When melt-quenched amorphous Hf24.3Si11.4O50.2N14.1 is calculated with r2SCAN+rVV10 (remark: a learned potential made the glass; this method failed its lab check; its conductivities tend to be low), the κ_AF(300 K) is 0.681 W m⁻¹ K⁻¹ and the thermal diffusivity at 300 K is 0.294 mm²/s.
We ran r2SCAN+rVV10 on melt-quenched amorphous IGZO (Zn:Ga:In = 67:26:7) (remark: a learned potential made the glass; this method failed its lab check; its conductivities tend to be low) and found that its κ_AF(300 K) is 0.765 W m⁻¹ K⁻¹ and its thermal diffusivity at 300 K is 0.291 mm²/s.